Crystal	Symmetry	Theory	Result
In3Fr2	I4/mmm	r2SCAN meta-GGA	In 5s projected DOS at the Fermi level (states/eV per In atom) 0.021; In 5p projected DOS at the Fermi level (states/eV per In atom) 0.071
AlAuPd4	Cmmm	r2SCAN meta-GGA	Pd 4d projected DOS at the Fermi level (states/eV per Pd atom) 0.32; Au 5d projected DOS at the Fermi level (states/eV per Au atom) 0.11; Al 3p projected DOS at the Fermi level (states/eV per Al atom) 0.19
Ga4InAu	C2/m	r2SCAN meta-GGA	Au 5d projected DOS at the Fermi level (states/eV per Au atom) 0.096; In 5s projected DOS at the Fermi level (states/eV per In atom) 0.17; In 5p projected DOS at the Fermi level (states/eV per In atom) 0.27; Ga 4s projected DOS at the Fermi level (states/eV per Ga atom) 0.098; Ga 4p projected DOS at the Fermi level (states/eV per Ga atom) 0.31
Li2CaSi	Pmmn	r2SCAN meta-GGA	Ca 3d projected DOS at the Fermi level (states/eV per Ca atom) 0.091; Si 3p projected DOS at the Fermi level (states/eV per Si atom) 0.26
Ti2HfB6	P6/mmm	r2SCAN meta-GGA	Hf 5d projected DOS at the Fermi level (states/eV per Hf atom) 0.16; Ti 3d projected DOS at the Fermi level (states/eV per Ti atom) 0.32; B 2p projected DOS at the Fermi level (states/eV per B atom) 0.030
CdCoHo4	F-43m	r2SCAN meta-GGA	Ho 5d projected DOS at the Fermi level (states/eV per Ho atom) 0.86; Co 3d projected DOS at the Fermi level (states/eV per Co atom) 0.36; Cd 4d projected DOS at the Fermi level (states/eV per Cd atom) 0.015
Al18Ti2Mg3	Fd-3m	r2SCAN meta-GGA	Ti 3d projected DOS at the Fermi level (states/eV per Ti atom) 0.72; Al 3p projected DOS at the Fermi level (states/eV per Al atom) 0.21
CaAuGe	Pnma	r2SCAN meta-GGA	Ca 3d projected DOS at the Fermi level (states/eV per Ca atom) 0.20; Au 5d projected DOS at the Fermi level (states/eV per Au atom) 0.071; Ge 4s projected DOS at the Fermi level (states/eV per Ge atom) 0.024; Ge 4p projected DOS at the Fermi level (states/eV per Ge atom) 0.34
Sn4AuCu3La2	P-4m2	r2SCAN meta-GGA	La 5d projected DOS at the Fermi level (states/eV per La atom) 0.54; La 4f projected DOS at the Fermi level (states/eV per La atom) 0.11; Cu 3d projected DOS at the Fermi level (states/eV per Cu atom) 0.11; Au 5d projected DOS at the Fermi level (states/eV per Au atom) 0.11; Sn 5s projected DOS at the Fermi level (states/eV per Sn atom) 0.042; Sn 5p projected DOS at the Fermi level (states/eV per Sn atom) 0.37
Fe3V4Sc2C3	C2/c	r2SCAN meta-GGA	Sc 3d projected DOS at the Fermi level (states/eV per Sc atom) 0.40; V 3d projected DOS at the Fermi level (states/eV per V atom) 0.75; Fe 3d projected DOS at the Fermi level (states/eV per Fe atom) 0.51; C 2p projected DOS at the Fermi level (states/eV per C atom) 0.077
PdCoLaAs2	P4/nmm	r2SCAN meta-GGA	La 5d projected DOS at the Fermi level (states/eV per La atom) 0.29; La 4f projected DOS at the Fermi level (states/eV per La atom) 0.083; Co 3d projected DOS at the Fermi level (states/eV per Co atom) 0.60; Pd 4d projected DOS at the Fermi level (states/eV per Pd atom) 0.34; As 4s projected DOS at the Fermi level (states/eV per As atom) 0.029; As 4p projected DOS at the Fermi level (states/eV per As atom) 0.26
Fe2CoZnN	P4/mmm	r2SCAN meta-GGA	Fe 3d projected DOS at the Fermi level (states/eV per Fe atom) 0.81; Co 3d projected DOS at the Fermi level (states/eV per Co atom) 0.71; Zn 3d projected DOS at the Fermi level (states/eV per Zn atom) 0.015; N 2p projected DOS at the Fermi level (states/eV per N atom) 0.10